Calculated properties

We ran PET-OMat-S (machine-learned potential) on V3CrTe6 (R-3, no. 148) and found that its cell volume V (hexagonal axes) is 748.4 Å³, its number of formula units Z is 3 and its volume per atom is 24.95 Å³.